DFT results

Formula & Space group & Method & Result \\
\hline
Ga2Te5 & Cmc21, no. 36 & r²SCAN+D3(BJ) & unit-cell volume (28 atoms) 907.6 Å³ \\
HfTi2Zn & P4/mmm & rev-vdW-DF2 & unit-cell volume 70.47 Å³; number of formula units Z 1; volume per atom 17.62 Å³ \\
Ba2Cu2HfSe5 & C2/m & MACE-MPA-0 (machine-learned potential) & unit-cell volume (Z = 2) 516.8 Å³; volume per atom 25.84 Å³ \\
RuIrGeSi & P4mm & MACE-MPA-0 (machine-learned potential) & unit-cell volume 54.46 Å³; number of atoms in the cell 4 \\
Ga8Ni3CoCa4 & Cm, no. 8 & r²SCAN+rVV10 & unit-cell volume (32 atoms) 566.3 Å³ \\
GaAlIr2 & Fm-3m, no. 225 & DFT (PBEsol) & unit-cell volume 216.9 Å³; number of formula units Z 4; volume per atom 13.55 Å³ \\
CrTlNa2F8 & Cmmm, no. 65 & r²SCAN+U & unit-cell volume 330.5 Å³; number of atoms in the cell 24 \\
Ti4N & Cmmm, no. 65 & r2SCAN meta-GGA & unit-cell volume 145.8 Å³; number of atoms in the cell 10 \\
ordered Cs0.5K0.5NbO3 & R3m, no. 160 & optPBE-vdW & unit-cell volume (hexagonal axes) 436.2 Å³; number of atoms in the cell 30 \\
galena (PbS) & Fm-3m & PET-MAD-S 1.6 (machine-learned potential) & unit-cell volume 214.2 Å³; number of formula units Z 4 \\
ZnPtCa2 & Amm2, no. 38 & r2SCAN meta-GGA & unit-cell volume (8 atoms) 194.8 Å³ \\
c-BN & - & r2SCAN meta-GGA & unit-cell volume (Z = 4) 47.04 Å³ \\
BaIrSi & P4/nmm & vdW-DF-cx & unit-cell volume 158.5 Å³; number of formula units Z 2 \\
Ag3Rb2FrP2 & R-3m, no. 166 & PET-MAD-S 1.6 (machine-learned potential) & unit-cell volume (hexagonal axes, 24 atoms) 727.8 Å³; volume per atom 30.32 Å³ \\
CoSO4 & I-4, no. 82 & r²SCAN+U & unit-cell volume 184.1 Å³; number of formula units Z 2 \\
V2Am5O12 & C2/m, no. 12 & r²SCAN+U & unit-cell volume 519.1 Å³; number of formula units Z 2; volume per atom 13.66 Å³ \\